Calculations on amorphous Zn78Ga22 oxide with r2SCAN+rVV10 (remark: a learned potential made the glass) yield a phonon entropy at 300 K of 2.75 k_B per atom and an energy of zero-point motion of 60.6 meV per atom. Calculations on amorphous indium zinc germanium tin oxide (Zn/(In+Zn+Ge+Sn) = 0.25, Ge/(In+Zn+Ge+Sn) = 0.21, Sn/(In+Zn+Ge+Sn) = 0.19) with r2SCAN+rVV10 (remark: a learned potential made the glass) yield a phonon entropy at 300 K of 2.55 k_B per atom and an energy of zero-point motion of 66.0 meV per atom. Calculations on a-Se-Ge-S (11 at.% Ge and 8 at.% S, balance Se) with r2SCAN+rVV10 (remark: a learned potential made the glass) yield a phonon entropy at 300 K of 5.10 k_B per atom and an energy of zero-point motion of 27.3 meV per atom. Calculations on amorphous lanthanum titanium oxide (Ti/(La+Ti) = 0.43) with r2SCAN+rVV10 (remark: a learned potential made the glass) yield a phonon entropy at 300 K of 2.66 k_B per atom and an energy of zero-point motion of 61.8 meV per atom.